Computed values

## C14H10CdN6S2 in P-1
r2SCAN+rVV10 results
elastic constant (C44): 6.6 GPa
elastic constant (C55): 10.3 GPa
elastic constant (C66): 12.6 GPa
elastic constant (C14): 2.3 GPa
elastic constant (C15): -7.0 GPa
elastic constant (C16): -8.2 GPa

## Y5CuW8O32 in C2
r2SCAN results
energy above hull: 0.0 meV/atom
cohesive energy: 6.66 eV/atom
density: 7.22 g/cm³
formation energy with spin-orbit coupling: -2.754 eV/atom

## Ca2ScSbO6 in P21/c, Ca vacancy
r2SCAN with HSE06 band edges results
remark: further charges may be stable
transition level above valence band (+4/+2): 0.03 eV
transition level below conduction band (+4/+2): 5.75 eV
transition level above valence band (-1/-2): 1.53 eV
transition level below conduction band (-1/-2): 4.25 eV

## KSi2P3 in C2/c
r2SCAN-L results
lattice constant a: 10.157 Å
lattice constant b: 10.156 Å
lattice constant c: 21.037 Å
cell angle β: 96.95 degrees

## InGaO3 II, Mg-on-In substitution, in the growth that favours it most
r2SCAN with HSE06 band edges results
formation energy with Fermi level in mid gap: 1.58 eV

## Pt3TeS2Se3 in Cm
r2SCAN+D3(BJ) results
lattice constant a: 12.36 Å
lattice constant b: 3.721 Å
lattice constant c: 8.306 Å
density: 8.895 g/cm³
mean distance to the nearest neighbour: 2.471 Å
β of the conventional cell: 97.84 °

## TiCoSn in F-43m
r2SCANh results
net magnetic moment: 0.29 μB per atom
experimental value: saturation moment per atom = 0.119 μB (C1_b half-Heusler)

## Ba2AuN in R-3m, electrons
HSE06 + SOC results
highest power factor over relaxation time (300 K): 7.8 ×10¹⁰ W/(m K² s)
highest power factor over relaxation time (600 K): 22 ×10¹⁰ W/(m K² s)
highest power factor over relaxation time (900 K): 42 ×10¹⁰ W/(m K² s)